Computed values

Compound	Space group	Case	Functional	Remark	Result
melt-quenched amorphous 37.9Al2O3–48.5TiO2–13.6Ta2O5 (mol%)	-	-	r2SCAN with HSE06's shift	a learned potential made the glass	calculated Tauc gap 4.311 eV; refractive index n at λ = 633 nm 2.004
C14H10CuI2O5	P-1, triclinic	-	r2SCAN+rVV10	-	distance to the convex hull 245 meV atom⁻¹; cohesive energy 5.04 eV atom⁻¹; calculated density 2.45 g/cm3; ΔHf (incl. SOC) -0.270 eV atom⁻¹
Ni2Pt3	C2/m, monoclinic	lattice fixed to that of Rh3Ni2	PBEsol+DMFT	-	maximum long-time d-shell magnetic moment in the paramagnetic phase 0.263 μB; largest instantaneous d-shell magnetic moment 1.042 μB; effective mass enhancement 1.446
FeW4V5	P4/mmm, tetragonal	-	DFT-r2SCAN	-	absorptive part of the interband relative permittivity at 0.5 eV 88; absorptive part of the interband relative permittivity at 0.75 eV 54; absorptive part of the interband relative permittivity at 1 eV 44; absorptive part of the interband relative permittivity at 1.25 eV 40; absorptive part of the interband relative permittivity at 1.5 eV 30; absorptive part of the interband relative permittivity at 2 eV 25
Sr2MgTeO6	C2/m	Mg vacancy, in the growth that favours it most	r2SCAN with HSE06 band edges	-	E_form (EF at midgap) 1.26 eV
Mn3Ti	C2/m, monoclinic	-	DFT-r2SCAN	-	per-atom electron population of the occupied Ti(3d) states 2.9; Ti 3d-band center vs. EF (occupied states) -1.43 eV; per-atom electron population of the occupied Mn(3d) states 5.7; Mn 3d-band center vs. EF (occupied states) -2.84 eV
Rb2SiS3	C2/m	-	DFT-HSE06	-	calculated energy band gap 3.9 eV
(10-10) Sn3Cu2Au surface	P-3m1, trigonal	7.3 Å slab	HSE12s	-	electron work function 4.2 eV
BeCN2	Cm, monoclinic	-	r2SCAN+rVV10	-	shear modulus 77.5 GPa; Young's modulus (Y) 191 GPa; Poisson's ratio (μ) 0.23; calculated density 2.30 g/cm3; incompressibility K 33.4 GPa; universal anisotropy index (5G_V/GR + KV/KR − 6) 57
polar orthorhombic zirconia	-	O-site C (CO), on the 4a site, fractional coordinates 0.13, 0.43, 0.36	DD-RSH-CAM	further charges may be stable	no-phonon line energy for electron trapping by the defect in charge state +4 3.24 eV; relaxation energy E_rel (electron capture, initial charge +4) 1.49 eV; average phonon energy for electron capture in charge state +4 86 meV; lower-bound estimate of the Huang–Rhys parameter S for electron trapping in charge state +4 17.3; classical barrier height Eb for radiationless electron capture at defect charge +4 0.51 eV; emission peak energy for radiative electron capture in charge state +4 1.75 eV
RuRh2Ba3O9	R3m, rhombohedral	-	DFT-r2SCAN	-	magnetization 0.11 T
CdPt	P4/mmm, tetragonal	-	DFT-r2SCAN	-	unscreened free-electron (Drude) plasma energy 7.26 eV; lowest bare plasma energy over all polarisations 6.73 eV; localised surface plasmon Q factor (−ε1/ε2) for 633 nm light 0.39; αs (opaque sample) 35 %; visible light transmittance of a 10 nm film 31 %; width of the energy range where the principal components of Re ε differ in sign 0.00 eV
Al5AsSb4	R3m	+0.75% shear strain between [0001] and [11-20]	MACE-MPA-0 (machine-learned potential)	-	lowest ω_opt(Γ) (< 0 if imaginary) 37.73 cm-1
TlAuK2O	P21/m, monoclinic	-	r2SCAN+rVV10	-	distance to the convex hull 112 meV atom⁻¹; cohesive energy 2.87 eV atom⁻¹; calculated density 5.97 g/cm3; ΔHf (incl. SOC) -0.674 eV atom⁻¹
Zn3Hf2Mg	P4/mmm, tetragonal	-	DFT-r2SCAN	-	wavelength of the dip in R(λ) 460 nm; minimum reflectance of the dip 48 %
Hg2CuBS4	I-4, tetragonal	uniaxial [100] strain of -0.75%	PET-OMat-S (machine-learned potential)	-	E_strained − E_unstrained 0.150 meV atom⁻¹; stress along the uniaxial loading direction (positive for tension) -0.365 GPa